Formula; Space group; Method; Result
Hf2ZrTiO8; Cm, No. 8; DFT-LDA; "conventional cell volume 242.7 Å³; number of formula units Z 2"
wurtzite aluminum arsenide; -; PET-OMAD-S (machine-learned potential); "cell volume V 91.57 Å³; number of atoms in the cell 4"
CsLiSe; P4/nmm, No. 129; DFT (PBEsol); volume of the unit cell (Z = 2) 167.2 Å³
NaY2Zn8In; Pmm2, No. 25; DFT (PBE); volume of the unit cell (Z = 1) 233.2 Å³
YAgSi; P63/mmc; DFT-LDA; unit-cell volume (6 atoms) 117.0 Å³
Pa2NiIn4Sb2; I4/mmm, No. 139; r2SCAN meta-GGA; "cell volume V (Z = 2) 440.6 Å³; volume per atom 24.48 Å³"
Sn3Zn5Se7Te; Pm, No. 6; rev-vdW-DF2; "unit cell volume 442.3 Å³; number of atoms in the cell 16"
MgSi2O5; Pmmn, No. 59; HSE06 hybrid DFT; cell volume (Z = 2) 143.5 Å³
FrTlIBr; P2/m, No. 10; DFT (PBEsol); "conventional cell volume 365.5 Å³; number of atoms in the cell 8; volume per atom 45.69 Å³"
Na3LaOs2Si2O12; C2, No. 5; HSE06 hybrid DFT; "conventional cell volume 455.2 Å³; number of formula units Z 2"
Heusler LaCu2In; -; SevenNet-l3i5 (machine-learned potential); "cell volume V 326.5 Å³; number of formula units Z 4"
Hf2Ag; I4/mmm; AM05; cell volume (6 atoms) 118.8 Å³
Rb2AsPS4; P1, No. 1; DFT (PBEsol); "unit cell volume (Z = 1) 245.0 Å³; volume per atom 30.63 Å³"
PdAu2In; P4/mmm; DFT (PBEsol); "unit cell volume (Z = 1) 68.11 Å³; volume per atom 17.03 Å³"
Mg3Pt2Ge3; Cmcm, No. 63; r2SCAN meta-GGA; "conventional cell volume 569.6 Å³; number of formula units Z 4; volume per atom 17.80 Å³"
BaNpMoO6; C2, No. 5; r2SCAN+U; "unit cell volume 300.8 Å³; number of formula units Z 2"